## BaZnAm₂O₅ (I4/mcm)
r²SCAN results
absolute value of the nuclear quadrupole coupling constant of zinc: 16.8 MHz
highest ν_NQR(Zn): 4.96 MHz

## Li₅NbO₄ (P2/c)
r²SCAN results
formation energy: -2.1 eV per atom

## crystalline WZr in contact with amorphous ZrO₂, with 2 O/nm² at the interface
r2SCAN with HSE06 band edges results
remark: a learned potential made the glass; doubtful
hole barrier height: 4.158 eV

## GaAl₂B₂N₅ (Imm2)
r²SCAN results
crystal density: 4.143 g cm⁻³
average nearest-neighbor distance ⟨dNN⟩: 1.756 angstrom
unit-cell parameter a: 2.859 angstrom
b-axis lattice constant: 2.865 angstrom
lattice parameter c: 21.07 angstrom
mean distance d_avg of the 4 nearest atoms from the N site: 1.782 angstrom

## InBiSb₂O₈ (I4̄)
GAM results
formation energy: -1.2 eV per atom

## Rb2MgFeH6 (P-3m1)
r²SCAN results
hole eff. mass (ab plane): 22 mₑ

## CsNa₂P (Pmmn)
HSE results
frequency of the lowest Γ-point optical mode (negative values denote imaginary frequencies): 40.03 cm⁻¹

## Ti4Sn2BN (P-3m1)
r²SCAN results
imaginary part of the interband dielectric function at 3 eV: 16
imaginary part of the interband dielectric function at 5 eV: 10

## NaAs (P2₁2₁2₁)
r²SCAN results
dimensionless Fröhlich coupling strength for electrons: 0.910
e⁻ polaron binding energy: 15 meV
effective mass of the electron polaron: 0.41 mₑ
Fröhlich α (holes): 1.20
E_bind of the hole polaron: 20 meV
hole polaron effective mass: 0.86 mₑ

## SrZnIn₂Sn (I4mm)
r2SCAN+rVV10 results
V/N: 26 Å³/atom

## Ru₅Pt (P6̄2m)
r2SCAN+SOC results
D(E) averaged from about 0.2 eV below to about 0.2 eV above EF: 0.850 states/eV per atom

## trivanadium silicide (Fm3̄m)
r²SCAN results
crystal density: 5.76 g cm⁻³
cohesion energy: 5.05 eV per atom
density of states at the Fermi energy: 1.073 per eV per atom
experimental value: V3Si (A15, Pm-3n): density = 5.7 g/cm³

## Sr₂Co₃RuGe₄ (P4̄m2)
r²SCAN results
elastic shear modulus: 55.5 GPa
elastic modulus (E): 134 GPa
Poisson's ratio ν: 0.21
crystal density: 6.78 g cm⁻³
K: 73.4 GPa
universal anisotropy index (5G_V/GR + KV/KR − 6): 0.48

## amorphous C83Si17 at 2.318 g/cm³
r2SCAN+rVV10 results
remark: a learned potential made the glass
hydrostatic pressure: -4.2 GPa

## C₂Cl₄N₃P (Cmcm), pressure: 4 GPa
HSE06+D3(BJ) results
theoretical smallest direct gap: 4.575 eV

## CaIrO3-type gallium sesquioxide (Cmcm)
G0W0+BSE results
RI at 589 nm (incl. excitons): 2.124
experimental value: Ga2O3 (C2/m): refractive index = 1.92 (at 589 nm)

## Mg₃Cd₃S₄Se₂ (P4mm)
PET-OMat-S (machine-learned potential) results
frequency of the lowest Γ-point optical mode (negative values denote imaginary frequencies): 37.77 cm⁻¹

## lanthanum orthoantimonate (C2/c)
r²SCAN results
V/N: 14 Å³/atom

## Y₂RhAl₃ (P6₃/mmc)
r²SCAN results
formation energy: -0.8 eV per atom

## TaVSn₂ (I4mm), pressure: 1 GPa
HSE results
D(E) averaged from about 0.2 eV below to about 0.2 eV above EF: 0.636 states/eV per atom
mean Fermi speed: 3.226 10⁵ m/s

## Li₂PbNpCl₈ (P1̄)
r2SCAN+U results
hull distance: 28 meV atom⁻¹
crystal density: 3.59 g cm⁻³

## Sr3Sb2P (P-62m), +2.4% shear strain between [1-100] and [11-20]
PET-MAD-S 1.6 (machine-learned potential) results
elastic strain energy: 1.264 meV atom⁻¹
σ_shear: 0.479 GPa

## lutetium orthoniobate (P2/c), oxygen monovacancy (V_O), 4g site at (0.26, 0.44, 0.98)
r2SCAN with HSE06 band edges results
remark: further charges may be stable
zero-phonon line energy E_ZPL for capture of a hole by the defect with charge +1: 3.57 eV
structural relaxation energy after a defect of charge +1 captures a hole: 1.44 eV
⟨ħω⟩ (h⁺ capture, initial q = +1): 47 meV
Huang–Rhys factor S (lower bound, hole capture, q = +1): 31.0
classical activation energy for non-radiative capture of a hole by the defect with charge +1: 0.78 eV
luminescence band maximum for radiative capture of a hole by the defect with charge +1: 2.12 eV

## L12 trinickel aluminide, +3.6% biaxial strain in (110), no Poisson relaxation
HSE results
theoretical band gap Eg: 0.0 eV
experimental value: unstrained Ni3Al (Cu3Au type, Pm-3m): band gap = 0 eV (a metal, no gap)